formula, symmetry, case, theory, result
monoclinic GeSiS₃, No. 14, H in an interstitial position, r2SCAN+rVV10 with HSE06 band edges, ZPL for capture of a valence-band hole (initial charge state 0) 1.67 eV; reorganization energy for hole capture by the q = 0 defect 1.36 eV
monoclinic Ga₂ZrF₆, No. 12, -, r2SCAN+rVV10, d_interlayer (bulk) 5.80 angstrom; minimum interatomic separation between neighbouring layers 3.10 angstrom
tetragonal Ba₃Tb₂O₅Cl₂, No. 139, biaxially strained by +2.4% in the (110) plane, hybrid DFT (HSE06), magnetic moment 1.00 Bohr magnetons per atom
monoclinic Ba₂Cd(BO₃)₂, No. 12, -, hybrid DFT (HSE06), calculated minimum direct band gap 4.99 eV; calculated band gap with SOC 4.99 eV; ρ_calc 5.55 g cm⁻³; formation energy ΔE_cp relative to the most competing phases -16 meV atom⁻¹